First-principles data

Ge9O3N10 (space group No. 11) was studied in DFT (r2SCAN), where its cell volume (44 atoms) equals 677.6 Å³.

rutile GeO2 was studied in PBEsol+U, where its conventional cell volume equals 56.55 Å³ and its number of formula units Z equals 2.

Within DFT (r2SCAN), spinel CdAl2S4 (space group Fd-3m) is found to have a cell volume V (56 atoms) of 1093 Å³ and a volume per atom of 19.52 Å³.

Within HISS+SOC, stannite Cu2CdSiTe4 (space group No. 121) is found to have a volume of the conventional unit cell (Z = 2) of 447.6 Å³ and a volume per atom of 27.98 Å³.

Within DFT-PBEsol, CuVSSe (space group No. 25) is found to have a volume of the conventional unit cell (4 atoms) of 78.16 Å³.

Within DFT (r2SCAN), CsAuSc2S4 (space group No. 164) is found to have a volume of the conventional unit cell (Z = 1) of 195.1 Å³ and a volume per atom of 24.39 Å³.

Within DFT-PBEsol, ScAl3O6 (space group Cm) is found to have a conventional cell volume (20 atoms) of 192.5 Å³ and a volume per atom of 9.625 Å³.

Within DFT-PBEsol, Sc3PtIn2 (space group No. 123) is found to have a volume of the conventional unit cell of 121.5 Å³, a number of atoms in the cell of 6 and a volume per atom of 20.25 Å³.